Nb3Te2 (I4/mmm, #139)
functional: r2SCAN+rVV10, harmonic
ω_max (r2SCAN): 270 cm⁻¹
r2SCAN vibrational entropy at 298 K: 178.0 J/(mol K)
wavenumber of the largest-magnitude imaginary phonon at the r2SCAN level including dispersion interactions (negative by convention, 0 if none): 0 cm⁻¹

Sn2InPt3Ce3 (Amm2, #38)
functional: DFT (r2SCAN)
energy above the convex hull: 0.0 meV per atom
E_coh per atom: 5.32 eV atom⁻¹
D(E_F): 0.79 per eV per atom
bare linear specific-heat coefficient γ_b: 16.74 mJ/(mol K²)
mass per unit volume: 10.83 g/cc
E_form (SOC): -1.097 eV atom⁻¹

AgGaSiSe4 (I-4)
functional: r2SCAN+rVV10
S_vib at 50 K: 39.9 J/(mol K)
S_vib at 100 K: 100.1 J/(mol K)
S_vib at 200 K: 190.4 J/(mol K)
S_vib at 298 K: 252.7 J/(mol K)
S_vib at 600 K: 369.6 J/(mol K)
S_vib at 1000 K: 457.8 J/(mol K)

Mo6La4O19 (I23, #197)
functional: a learned potential, quasi-harmonic to first order, at constant pressure, without any electrons' part, on a structure that the potential relaxed and DFT didn't
C_p at 300 K (MLIP): 568 J/(mol K)